First-principles data

## tetragonal Ca₅Si₃ (I4/mcm, no. 140)
DFT (r2SCAN) results
energy above the convex hull: 0.0 meV atom⁻¹
atomization energy per atom: 3.62 eV per atom
DOS(E_F): 0.25 per eV per atom
unrenormalized Sommerfeld coefficient γ_0: 4.64 mJ/(mol K²)
crystal density: 2.19 g/cm³
experiment: density 2.22 g/cm³ (Cr5B3 type, single crystal, X-ray density)

## cubic ordered Ba₀.₅Sr₀.₂₅Ca₀.₂₅ (F4̄3m, no. 216)
DFT (r2SCAN) results
energy above the convex hull: 23 meV atom⁻¹
atomization energy per atom: 1.98 eV per atom
DOS(E_F): 0.81 per eV per atom
unrenormalized Sommerfeld coefficient γ_0: 1.91 mJ/(mol K²)
crystal density: 2.98 g/cm³

## monoclinic Fe₄GeAs₃ (Pm, no. 6)
DFT (r2SCAN) results
energy above the convex hull: 59 meV atom⁻¹
atomization energy per atom: 3.94 eV per atom
DOS(E_F): 0.49 per eV per atom
unrenormalized Sommerfeld coefficient γ_0: 9.20 mJ/(mol K²)
crystal density: 7.74 g/cm³

## HfTiN2 (I41/amd)
DFT (r2SCAN) results
energy above the convex hull: 39 meV atom⁻¹
atomization energy per atom: 7.05 eV per atom
DOS(E_F): 0.38 per eV per atom
unrenormalized Sommerfeld coefficient γ_0: 3.60 mJ/(mol K²)
crystal density: 9.91 g/cm³
ΔH_f (incl. SOC): -1.889 eV per atom

## Ag10In3 (P63/m)
DFT (r2SCAN) results
energy above the convex hull: 0.0 meV atom⁻¹
atomization energy per atom: 2.81 eV per atom
DOS(E_F): 0.29 per eV per atom
unrenormalized Sommerfeld coefficient γ_0: 9.0 mJ/(mol K²)
crystal density: 9.97 g/cm³

## trigonal MgIr₂Sn₂ (P3̄m1, no. 164)
DFT (r2SCAN) results
energy above the convex hull: 24 meV atom⁻¹
atomization energy per atom: 4.84 eV per atom
DOS(E_F): 0.37 per eV per atom
unrenormalized Sommerfeld coefficient γ_0: 4.35 mJ/(mol K²)
crystal density: 11.42 g/cm³
ΔH_f (incl. SOC): -0.320 eV per atom

## rhombohedral Ca₃Ni₇Al₂ (R3̄m, no. 166)
DFT (r2SCAN) results
energy above the convex hull: 20 meV atom⁻¹
atomization energy per atom: 4.13 eV per atom
DOS(E_F): 0.65 per eV per atom
unrenormalized Sommerfeld coefficient γ_0: 18.4 mJ/(mol K²)
crystal density: 5.40 g/cm³

## CaLaMg2Au4 (R-3m)
DFT (r2SCAN) results
energy above the convex hull: 22 meV atom⁻¹
atomization energy per atom: 3.63 eV per atom
DOS(E_F): 0.52 per eV per atom
unrenormalized Sommerfeld coefficient γ_0: 9.92 mJ/(mol K²)
crystal density: 9.30 g/cm³
ΔH_f (incl. SOC): -0.758 eV per atom

## hexagonal U₂PtAl₃ (P6₃/mmc, no. 194)
DFT (r2SCAN) results
energy above the convex hull: 0.0 meV atom⁻¹
atomization energy per atom: 5.16 eV per atom
DOS(E_F): 0.90 per eV per atom
unrenormalized Sommerfeld coefficient γ_0: 12.72 mJ/(mol K²)
crystal density: 11.17 g/cm³
ΔH_f (incl. SOC): -0.607 eV per atom

## Ti6SiAs2 (P-62m)
DFT (r2SCAN) results
energy above the convex hull: 0.0 meV atom⁻¹
atomization energy per atom: 5.17 eV per atom
DOS(E_F): 0.31 per eV per atom
unrenormalized Sommerfeld coefficient γ_0: 6.66 mJ/(mol K²)
crystal density: 5.41 g/cm³

## Sc2HfNbO (P4/mmm)
DFT (r2SCAN) results
energy above the convex hull: 121 meV atom⁻¹
atomization energy per atom: 5.90 eV per atom
DOS(E_F): 0.62 per eV per atom
unrenormalized Sommerfeld coefficient γ_0: 7.30 mJ/(mol K²)
crystal density: 7.26 g/cm³
ΔH_f (incl. SOC): -1.165 eV per atom

## tetragonal Ba₂NiBiN (P4/mmm, no. 123)
r2SCAN+rVV10 results
energy above the convex hull: 94 meV atom⁻¹
atomization energy per atom: 4.08 eV per atom
DOS(E_F): 0.33 per eV per atom
unrenormalized Sommerfeld coefficient γ_0: 3.85 mJ/(mol K²)
crystal density: 7.05 g/cm³
ΔH_f (incl. SOC): -0.740 eV per atom

## monoclinic La₂Zn (C2/m, no. 12)
DFT (r2SCAN) results
energy above the convex hull: 57 meV atom⁻¹
atomization energy per atom: 3.30 eV per atom
DOS(E_F): 0.92 per eV per atom
unrenormalized Sommerfeld coefficient γ_0: 6.54 mJ/(mol K²)
crystal density: 6.32 g/cm³

## cubic Sc₁₂Fe₆Sb (Im3̄, no. 204)
DFT (r2SCAN) results
energy above the convex hull: 106 meV atom⁻¹
atomization energy per atom: 4.26 eV per atom
DOS(E_F): 0.93 per eV per atom
unrenormalized Sommerfeld coefficient γ_0: 41.8 mJ/(mol K²)
crystal density: 4.40 g/cm³
ΔH_f (incl. SOC): -0.114 eV per atom

## VNi7Sb2As2 (I4/mmm)
DFT (r2SCAN) results
energy above the convex hull: 90 meV atom⁻¹
atomization energy per atom: 4.20 eV per atom
DOS(E_F): 0.58 per eV per atom
unrenormalized Sommerfeld coefficient γ_0: 16.3 mJ/(mol K²)
crystal density: 7.84 g/cm³
ΔH_f (incl. SOC): -0.188 eV per atom

## tetragonal Ta₂Fe₅AlB₂ (P4/mbm, no. 127)
DFT (r2SCAN) results
energy above the convex hull: 138 meV atom⁻¹
atomization energy per atom: 5.82 eV per atom
DOS(E_F): 0.34 per eV per atom
unrenormalized Sommerfeld coefficient γ_0: 8.1 mJ/(mol K²)
crystal density: 10.66 g/cm³
ΔH_f (incl. SOC): -0.302 eV per atom

## tetragonal IrPd₃Zn₄ (P4/mmm, no. 123)
DFT (r2SCAN) results
energy above the convex hull: 9 meV atom⁻¹
atomization energy per atom: 3.68 eV per atom
DOS(E_F): 0.24 per eV per atom
unrenormalized Sommerfeld coefficient γ_0: 4.48 mJ/(mol K²)
crystal density: 11.63 g/cm³
ΔH_f (incl. SOC): -0.504 eV per atom

## rhombohedral Hf₂Au₂Zn₁₅ (R3̄m, no. 166)
DFT (r2SCAN) results
energy above the convex hull: 22 meV atom⁻¹
atomization energy per atom: 2.37 eV per atom
DOS(E_F): 0.23 per eV per atom
unrenormalized Sommerfeld coefficient γ_0: 10.5 mJ/(mol K²)
crystal density: 10.12 g/cm³
ΔH_f (incl. SOC): -0.176 eV per atom

## tetragonal LaSeS (I4/mmm, no. 139)
DFT (r2SCAN) results
energy above the convex hull: 49 meV atom⁻¹
atomization energy per atom: 5.19 eV per atom
DOS(E_F): 0.17 per eV per atom
unrenormalized Sommerfeld coefficient γ_0: 1.17 mJ/(mol K²)
crystal density: 5.71 g/cm³

## rhombohedral Nb₂Ru₃In₂ (R3̄m, no. 166)
DFT (r2SCAN) results
energy above the convex hull: 56 meV atom⁻¹
atomization energy per atom: 5.50 eV per atom
DOS(E_F): 0.39 per eV per atom
unrenormalized Sommerfeld coefficient γ_0: 6.44 mJ/(mol K²)
crystal density: 9.57 g/cm³

## orthorhombic Zr₂CdIn (Cmmm, no. 65)
DFT (r2SCAN) results
energy above the convex hull: 0.0 meV atom⁻¹
atomization energy per atom: 4.02 eV per atom
DOS(E_F): 0.69 per eV per atom
unrenormalized Sommerfeld coefficient γ_0: 6.52 mJ/(mol K²)
crystal density: 7.86 g/cm³

## 2H-niobium(IV) selenide (NbSe2)
r2SCAN+rVV10 results
energy above the convex hull: 0.0 meV atom⁻¹
atomization energy per atom: 5.07 eV per atom
DOS(E_F): 0.33 per eV per atom
unrenormalized Sommerfeld coefficient γ_0: 2.37 mJ/(mol K²)
crystal density: 6.22 g/cm³
experiment: Sommerfeld coefficient 18.51 mJ/(mol K²) (2H), density 6.3 g/cm³ (hexagonal, 298 K)

## tetragonal Ba₄InO (I4₁/a, no. 88)
DFT (r2SCAN) results
energy above the convex hull: 82 meV atom⁻¹
atomization energy per atom: 3.32 eV per atom
DOS(E_F): 0.65 per eV per atom
unrenormalized Sommerfeld coefficient γ_0: 9.24 mJ/(mol K²)
crystal density: 4.23 g/cm³

## hexagonal Y₃AgAl₃Sn₂ (P6̄2m, no. 189)
DFT (r2SCAN) results
energy above the convex hull: 36 meV atom⁻¹
atomization energy per atom: 4.20 eV per atom
DOS(E_F): 0.38 per eV per atom
unrenormalized Sommerfeld coefficient γ_0: 8.01 mJ/(mol K²)
crystal density: 5.68 g/cm³
ΔH_f (incl. SOC): -0.588 eV per atom

## trigonal Ag₃Ga₆Al (P3̄m1, no. 164)
DFT (r2SCAN) results
energy above the convex hull: 85 meV atom⁻¹
atomization energy per atom: 2.86 eV per atom
DOS(E_F): 0.27 per eV per atom
unrenormalized Sommerfeld coefficient γ_0: 6.4 mJ/(mol K²)
crystal density: 7.46 g/cm³

## tetragonal La₅Si₃ (I4/mcm, no. 140)
DFT (r2SCAN) results
energy above the convex hull: 41 meV atom⁻¹
atomization energy per atom: 4.84 eV per atom
DOS(E_F): 0.78 per eV per atom
unrenormalized Sommerfeld coefficient γ_0: 14.72 mJ/(mol K²)
crystal density: 5.68 g/cm³
experiment: density 5.828 g/cm³ (X-ray)

## tetragonal CuAu₆Ge (I4/mmm, no. 139)
DFT (r2SCAN) results
energy above the convex hull: 77 meV atom⁻¹
atomization energy per atom: 3.48 eV per atom
DOS(E_F): 0.29 per eV per atom
unrenormalized Sommerfeld coefficient γ_0: 5.36 mJ/(mol K²)
crystal density: 16.33 g/cm³
ΔH_f (incl. SOC): 0.059 eV per atom

## orthorhombic V₂PdPt₃ (Cmmm, no. 65)
DFT (r2SCAN) results
energy above the convex hull: 41 meV atom⁻¹
atomization energy per atom: 5.60 eV per atom
DOS(E_F): 0.90 per eV per atom
unrenormalized Sommerfeld coefficient γ_0: 12.72 mJ/(mol K²)
crystal density: 15.01 g/cm³
ΔH_f (incl. SOC): -0.506 eV per atom

## orthorhombic La₄FeIn (Immm, no. 71)
DFT (r2SCAN) results
energy above the convex hull: 79 meV atom⁻¹
atomization energy per atom: 3.98 eV per atom
DOS(E_F): 0.82 per eV per atom
unrenormalized Sommerfeld coefficient γ_0: 11.64 mJ/(mol K²)
crystal density: 6.62 g/cm³

## hexagonal CaMgIn (P6̄2m, no. 189)
DFT (r2SCAN) results
energy above the convex hull: 0.0 meV atom⁻¹
atomization energy per atom: 2.49 eV per atom
DOS(E_F): 0.25 per eV per atom
unrenormalized Sommerfeld coefficient γ_0: 1.77 mJ/(mol K²)
crystal density: 3.69 g/cm³

## trigonal La₆Co₂Pd (P3̄1m, no. 162)
r2SCAN+rVV10 results
energy above the convex hull: 132 meV atom⁻¹
atomization energy per atom: 4.51 eV per atom
DOS(E_F): 1.03 per eV per atom
unrenormalized Sommerfeld coefficient γ_0: 21.87 mJ/(mol K²)
crystal density: 6.12 g/cm³

## rhombohedral Ca₃TaO₆ (R3̄, no. 148)
DFT (r2SCAN) results
energy above the convex hull: 93 meV atom⁻¹
atomization energy per atom: 6.18 eV per atom
DOS(E_F): 0.75 per eV per atom
unrenormalized Sommerfeld coefficient γ_0: 17.7 mJ/(mol K²)
crystal density: 4.60 g/cm³
ΔH_f (incl. SOC): -3.059 eV per atom